tetragonal AgInGeS4 in I-4, #82, substitutional Ga impurity at the Ge site
functional: the study of a defect (r2SCAN, along one configuration coordinate)
room-temperature width of the acceptor's emission band: 0.17 eV

orthorhombic Zn3BeS4 in Pmn21, #31, substitutional P impurity at the S site
functional: the study of a defect (r2SCAN+rVV10, along one configuration coordinate)
room-temperature width of the acceptor's emission band: 0.36 eV
defect's Huang-Rhys factor: 10.1